Computed values

## Nb2Pd9Bi (space group No. 123)
r²SCAN results
formation energy relative to the convex hull: 54 meV/atom
E_coh: 4.66 eV atom⁻¹
D(EF): 0.57 per eV per atom
γ_band: 16.2 mJ/(mol K²)
crystal density: 11.65 g/cm^3
DFT+SOC formation energy: -0.311 eV atom⁻¹

## Ti2AlN (space group P63/mmc), +0.8% uniaxial strain along [0001]
PBEsol+DMFT results
electronic specific heat coefficient: 5.180 mJ/(mol K²)
experiment: unstrained Ti2AlN (MAX phase, P63/mmc): Sommerfeld coefficient 5.92 mJ/(mol K²) (low-temperature heat capacity)